DFT results

[r2SCAN+SOC] GaCu2AuMg4 (#166): E_f = -0.23 eV per atom